crystal, symmetry, case, functional, remark, result
InBF4, Pnma, free carriers (electrons), r2SCAN + spin-orbit coupling, -, Seebeck coefficient at 900 K (doping 1e+18 per cm³) -676 μV/K; Seebeck coefficient at 900 K (doping 1e+19 per cm³) -478 μV/K; Seebeck coefficient at 900 K (doping 1e+20 per cm³) -284 μV/K; Seebeck coefficient at 900 K (doping 1e+21 per cm³) -116 μV/K
AuGaSe2, P42/m, electrons, r2SCAN + spin-orbit coupling, -, Seebeck coefficient at 900 K (doping 1e+18 per cm³) -643 μV/K; Seebeck coefficient at 900 K (doping 1e+19 per cm³) -446 μV/K; Seebeck coefficient at 900 K (doping 1e+20 per cm³) -258 μV/K; Seebeck coefficient at 900 K (doping 1e+21 per cm³) -112 μV/K
BaCaAg2P2 (barium calcium silver phosphide), P-3m1, p-type transport, HSE06 + spin-orbit coupling, -, Seebeck coefficient at 900 K (doping 1e+18 per cm³) 221 μV/K; Seebeck coefficient at 900 K (doping 1e+19 per cm³) 306 μV/K; Seebeck coefficient at 900 K (doping 1e+20 per cm³) 155 μV/K
As2Te2S, R-3m, free carriers (electrons), r2SCAN + spin-orbit coupling, "The undoped crystal's own electrons and holes change the coefficient by 10 μV/K or more up to 10¹⁸ per cm³ at 600 K and up to 10¹⁹ at 900 K, and the second set's often at heavier doping and lower temperature too. Those values hang on the gap, and on giving electrons and holes the same relaxation time. r2SCAN usually makes a gap too narrow. HSE06 gives these bands a gap of 0.81 eV", Seebeck coefficient at 900 K (doping 1e+18 per cm³) -161 μV/K; Seebeck coefficient at 900 K (doping 1e+19 per cm³) -352 μV/K; Seebeck coefficient at 900 K (doping 1e+20 per cm³) -232 μV/K; Seebeck coefficient at 900 K (doping 1e+21 per cm³) -129 μV/K
TlHP2O7, P21/c, free carriers (electrons), HSE06 + spin-orbit coupling, -, Seebeck coefficient at 900 K (doping 1e+18 per cm³) -561 μV/K; Seebeck coefficient at 900 K (doping 1e+19 per cm³) -364 μV/K; Seebeck coefficient at 900 K (doping 1e+20 per cm³) -179 μV/K
Li7NbO6 (lithium niobium oxide), R3, free carriers (electrons), HSE06 + spin-orbit coupling, -, Seebeck coefficient at 900 K (doping 1e+18 per cm³) -864 μV/K; Seebeck coefficient at 900 K (doping 1e+19 per cm³) -665 μV/K; Seebeck coefficient at 900 K (doping 1e+20 per cm³) -467 μV/K; Seebeck coefficient at 900 K (doping 1e+21 per cm³) -268 μV/K
LiBiF6 (lithium bismuth fluoride), R-3, free carriers (electrons), r2SCAN + spin-orbit coupling, -, Seebeck coefficient at 900 K (doping 1e+18 per cm³) -677 μV/K; Seebeck coefficient at 900 K (doping 1e+19 per cm³) -479 μV/K; Seebeck coefficient at 900 K (doping 1e+20 per cm³) -284 μV/K; Seebeck coefficient at 900 K (doping 1e+21 per cm³) -114 μV/K
β-NaAlO2, -, p-type transport, HSE06 + spin-orbit coupling, -, Seebeck coefficient at 900 K (doping 1e+18 per cm³) 861 μV/K; Seebeck coefficient at 900 K (doping 1e+19 per cm³) 662 μV/K; Seebeck coefficient at 900 K (doping 1e+20 per cm³) 464 μV/K; Seebeck coefficient at 900 K (doping 1e+21 per cm³) 265 μV/K
zinc-blende BeSe, F-43m, p-type transport, HSE06 + spin-orbit coupling, -, Seebeck coefficient at 900 K (doping 1e+18 per cm³) 652 μV/K; Seebeck coefficient at 900 K (doping 1e+19 per cm³) 454 μV/K; Seebeck coefficient at 900 K (doping 1e+20 per cm³) 264 μV/K; Seebeck coefficient at 900 K (doping 1e+21 per cm³) 115 μV/K
Ca5P8 (calcium phosphide), C2/m, p-type transport, r2SCAN + spin-orbit coupling, -, Seebeck coefficient at 900 K (doping 1e+18 per cm³) 705 μV/K; Seebeck coefficient at 900 K (doping 1e+19 per cm³) 512 μV/K; Seebeck coefficient at 900 K (doping 1e+20 per cm³) 317 μV/K; Seebeck coefficient at 900 K (doping 1e+21 per cm³) 145 μV/K
ScGaAl2O6 (scandium gallium aluminum oxide), C2/c, free carriers (electrons), r2SCAN + spin-orbit coupling, -, Seebeck coefficient at 900 K (doping 1e+18 per cm³) -690 μV/K; Seebeck coefficient at 900 K (doping 1e+19 per cm³) -493 μV/K; Seebeck coefficient at 900 K (doping 1e+20 per cm³) -309 μV/K; Seebeck coefficient at 900 K (doping 1e+21 per cm³) -170 μV/K
WGe2, Pnma, holes, HSE06 + spin-orbit coupling, -, Seebeck coefficient at 900 K (doping 1e+18 per cm³) 6 μV/K; Seebeck coefficient at 900 K (doping 1e+19 per cm³) 7 μV/K; Seebeck coefficient at 900 K (doping 1e+20 per cm³) 13 μV/K; Seebeck coefficient at 900 K (doping 1e+21 per cm³) 44 μV/K
Ba2SrB2S6, C2/m, holes, HSE06 + spin-orbit coupling, -, Seebeck coefficient at 900 K (doping 1e+18 per cm³) 703 μV/K; Seebeck coefficient at 900 K (doping 1e+19 per cm³) 505 μV/K; Seebeck coefficient at 900 K (doping 1e+20 per cm³) 308 μV/K; Seebeck coefficient at 900 K (doping 1e+21 per cm³) 125 μV/K
Ba4SrSn5O15, P4/mmm, electrons, r2SCAN + spin-orbit coupling, -, Seebeck coefficient at 900 K (doping 1e+18 per cm³) -431 μV/K; Seebeck coefficient at 900 K (doping 1e+19 per cm³) -238 μV/K; Seebeck coefficient at 900 K (doping 1e+20 per cm³) -79 μV/K
filled skutterudite ThFe4P12, -, p-type transport, HSE06 + spin-orbit coupling, -, Seebeck coefficient at 900 K (doping 1e+18 per cm³) 451 μV/K; Seebeck coefficient at 900 K (doping 1e+19 per cm³) 283 μV/K; Seebeck coefficient at 900 K (doping 1e+20 per cm³) 121 μV/K
Ca2Sb2O2Se3, C2/m, free carriers (electrons), r2SCAN + spin-orbit coupling, "The undoped crystal's own electrons and holes change the coefficient by 10 μV/K or more up to 10¹⁸ per cm³ at 600 K and up to 10¹⁹ at 900 K, and the second set's often at heavier doping and lower temperature too. Those values hang on the gap, and on giving electrons and holes the same relaxation time. r2SCAN usually makes a gap too narrow. HSE06 gives these bands a gap of 0.63 eV", Seebeck coefficient at 900 K (doping 1e+18 per cm³) -53 μV/K; Seebeck coefficient at 900 K (doping 1e+19 per cm³) -296 μV/K; Seebeck coefficient at 900 K (doping 1e+20 per cm³) -259 μV/K; Seebeck coefficient at 900 K (doping 1e+21 per cm³) -112 μV/K
Sr3Si2As4, C2/c, free carriers (electrons), r2SCAN + spin-orbit coupling, -, Seebeck coefficient at 900 K (doping 1e+18 per cm³) -622 μV/K; Seebeck coefficient at 900 K (doping 1e+19 per cm³) -430 μV/K; Seebeck coefficient at 900 K (doping 1e+20 per cm³) -243 μV/K; Seebeck coefficient at 900 K (doping 1e+21 per cm³) -86 μV/K
MgGeP2, P-4m2, free carriers (electrons), HSE06 + spin-orbit coupling, -, Seebeck coefficient at 900 K (doping 1e+18 per cm³) -512 μV/K; Seebeck coefficient at 900 K (doping 1e+19 per cm³) -343 μV/K; Seebeck coefficient at 900 K (doping 1e+20 per cm³) -168 μV/K
Cd4TeSe2S, I-42m, electrons, HSE06 + spin-orbit coupling, -, Seebeck coefficient at 900 K (doping 1e+18 per cm³) -372 μV/K; Seebeck coefficient at 900 K (doping 1e+19 per cm³) -188 μV/K; Seebeck coefficient at 900 K (doping 1e+20 per cm³) -64 μV/K
MgGa2SiN4, I-42m, p-type transport, r2SCAN + spin-orbit coupling, -, Seebeck coefficient at 900 K (doping 1e+18 per cm³) 839 μV/K; Seebeck coefficient at 900 K (doping 1e+19 per cm³) 641 μV/K; Seebeck coefficient at 900 K (doping 1e+20 per cm³) 444 μV/K; Seebeck coefficient at 900 K (doping 1e+21 per cm³) 255 μV/K
Ir3Ge7, Im-3m, electrons, HSE06 + spin-orbit coupling, -, Seebeck coefficient at 900 K (doping 1e+18 per cm³) 43 μV/K; Seebeck coefficient at 900 K (doping 1e+19 per cm³) 42 μV/K; Seebeck coefficient at 900 K (doping 1e+20 per cm³) 31 μV/K; Seebeck coefficient at 900 K (doping 1e+21 per cm³) -53 μV/K
ilmenite AgSbO3, R-3, free carriers (electrons), r2SCAN + spin-orbit coupling, "The undoped crystal's own electrons and holes change the coefficient by 10 μV/K or more up to 10¹⁸ per cm³ at 600 K and up to 10¹⁹ at 900 K, and the second set's often at heavier doping and lower temperature too. Those values hang on the gap, and on giving electrons and holes the same relaxation time. r2SCAN usually makes a gap too narrow. HSE06 gives these bands a gap of 1.79 eV", Seebeck coefficient at 900 K (doping 1e+18 per cm³) -279 μV/K; Seebeck coefficient at 900 K (doping 1e+19 per cm³) -252 μV/K; Seebeck coefficient at 900 K (doping 1e+20 per cm³) -107 μV/K
wolframite-type ScNbO4, P2/c, electrons, r2SCAN + spin-orbit coupling, -, Seebeck coefficient at 900 K (doping 1e+18 per cm³) -839 μV/K; Seebeck coefficient at 900 K (doping 1e+19 per cm³) -641 μV/K; Seebeck coefficient at 900 K (doping 1e+20 per cm³) -443 μV/K; Seebeck coefficient at 900 K (doping 1e+21 per cm³) -250 μV/K
orthorhombic perovskite KCdF3, -, free carriers (electrons), r2SCAN + spin-orbit coupling, -, Seebeck coefficient at 900 K (doping 1e+18 per cm³) -546 μV/K; Seebeck coefficient at 900 K (doping 1e+19 per cm³) -350 μV/K; Seebeck coefficient at 900 K (doping 1e+20 per cm³) -165 μV/K
In2GaAlTe4 (indium gallium aluminum telluride), C2, p-type transport, r2SCAN + spin-orbit coupling, "The undoped crystal's own electrons and holes change the coefficient by 10 μV/K or more up to 10¹⁹ per cm³ at 600 K and up to 10²⁰ at 900 K, and the second set's often at heavier doping and lower temperature too. Those values, of which some even have their sign reversed, hang on the gap, and on giving electrons and holes the same relaxation time. r2SCAN usually makes a gap too narrow. HSE06 gives these bands a gap of 0.70 eV", Seebeck coefficient at 900 K (doping 1e+18 per cm³) -160 μV/K; Seebeck coefficient at 900 K (doping 1e+19 per cm³) -37 μV/K; Seebeck coefficient at 900 K (doping 1e+20 per cm³) 271 μV/K; Seebeck coefficient at 900 K (doping 1e+21 per cm³) 128 μV/K
CaRh2O4 (calcium rhodium oxide), Pnma, free carriers (electrons), HSE06 + spin-orbit coupling, -, Seebeck coefficient at 900 K (doping 1e+18 per cm³) -724 μV/K; Seebeck coefficient at 900 K (doping 1e+19 per cm³) -527 μV/K; Seebeck coefficient at 900 K (doping 1e+20 per cm³) -335 μV/K; Seebeck coefficient at 900 K (doping 1e+21 per cm³) -175 μV/K
KCd(CO3)F, P-6c2, free carriers (electrons), r2SCAN + spin-orbit coupling, -, Seebeck coefficient at 900 K (doping 1e+18 per cm³) -562 μV/K; Seebeck coefficient at 900 K (doping 1e+19 per cm³) -364 μV/K; Seebeck coefficient at 900 K (doping 1e+20 per cm³) -178 μV/K
Ge3SeS2, P21/m, free carriers (electrons), r2SCAN + spin-orbit coupling, "The undoped crystal's own electrons and holes change the coefficient by 10 μV/K or more up to 10¹⁹ per cm³ at 900 K, and the second set's often at heavier doping and lower temperature too. Those values hang on the gap, and on giving electrons and holes the same relaxation time. r2SCAN usually makes a gap too narrow. HSE06 gives these bands a gap of 0.88 eV", Seebeck coefficient at 900 K (doping 1e+18 per cm³) -307 μV/K; Seebeck coefficient at 900 K (doping 1e+19 per cm³) -406 μV/K; Seebeck coefficient at 900 K (doping 1e+20 per cm³) -252 μV/K; Seebeck coefficient at 900 K (doping 1e+21 per cm³) -133 μV/K
Li3Zn2SbO6, C2/m, holes, HSE06 + spin-orbit coupling, -, Seebeck coefficient at 900 K (doping 1e+18 per cm³) 883 μV/K; Seebeck coefficient at 900 K (doping 1e+19 per cm³) 685 μV/K; Seebeck coefficient at 900 K (doping 1e+20 per cm³) 487 μV/K; Seebeck coefficient at 900 K (doping 1e+21 per cm³) 291 μV/K
Mg2NiH4, C2/c, holes, r2SCAN + spin-orbit coupling, -, Seebeck coefficient at 900 K (doping 1e+18 per cm³) 807 μV/K; Seebeck coefficient at 900 K (doping 1e+19 per cm³) 608 μV/K; Seebeck coefficient at 900 K (doping 1e+20 per cm³) 410 μV/K; Seebeck coefficient at 900 K (doping 1e+21 per cm³) 214 μV/K
Bi2ZnO4 (bismuth zinc oxide), C2/m, p-type transport, HSE06 + spin-orbit coupling, -, Seebeck coefficient at 900 K (doping 1e+18 per cm³) 712 μV/K; Seebeck coefficient at 900 K (doping 1e+19 per cm³) 514 μV/K; Seebeck coefficient at 900 K (doping 1e+20 per cm³) 319 μV/K; Seebeck coefficient at 900 K (doping 1e+21 per cm³) 151 μV/K
Li4WO5 (lithium tungsten oxide), P-1, free carriers (electrons), r2SCAN + spin-orbit coupling, -, Seebeck coefficient at 900 K (doping 1e+18 per cm³) -821 μV/K; Seebeck coefficient at 900 K (doping 1e+19 per cm³) -622 μV/K; Seebeck coefficient at 900 K (doping 1e+20 per cm³) -424 μV/K; Seebeck coefficient at 900 K (doping 1e+21 per cm³) -224 μV/K